First-principles data

Q: What does vdW-DF-C09 give for Ga2Ir3Ta (P4/mmm) (under an applied pressure of 5 GPa)?
A: The mean atomic volume is 14 Å³ per atom.

Task: estimate the DFT (PBEsol) result for AuBi2Pt (P-3m1).
Answer: mean atomic volume 24 Å³ per atom

Task: estimate the r2SCAN meta-GGA result for Ag6F12Ra (R-3m).
Answer: mean atomic volume 15 Å³ per atom

Task: estimate the r2SCAN meta-GGA result for MgAg4Al (Amm2).
Answer: mean atomic volume 17 Å³ per atom

Q: What does HSE06 hybrid DFT give for Ba4Bi2S (I4/mmm)?
A: The mean atomic volume is 45 Å³ per atom.

Q: What does r2SCAN meta-GGA give for Al9KMg4O36Si9 (P1)?
A: The mean atomic volume is 13 Å³ per atom.

Task: estimate the r2SCAN meta-GGA result for Ga4Ir3Sr2Zn (P-4m2).
Answer: mean atomic volume 19 Å³ per atom

Task: estimate the PET-OMAD-S (machine-learned potential) result for Ti4C2AsP (P-6m2).
Answer: mean atomic volume 13 Å³ per atom

Q: What does r²SCAN+U+rVV10 give for CrSn2F6 (C2/c)?
A: The mean atomic volume is 15 Å³ per atom.

Q: What does r²SCAN+SOC give for ordered Mo0.5W0.5Ge2 (Cmmm)?
A: The mean atomic volume is 15 Å³ per atom.

Q: What does r²SCAN+rVV10 give for BiScO4 (Cmmm)?
A: The mean atomic volume is 13 Å³ per atom.

Q: What does PET-MAD-S 1.6 (machine-learned potential) give for B6LuMgSc (P-6m2)?
A: The mean atomic volume is 10 Å³ per atom.